Calculated properties

1. trigonal Cs2GdTmS4 (space group P-3m1, no. 164): r²SCAN+rVV10 shifted to the HSE06 gap refractive index n (λ → ∞) 2.19, high-frequency relative permittivity 4.81, refractive index n (λ = 589 nm) 2.30, long-wavelength birefringence 0.053, Δn(589 nm) 0.068, V-number 15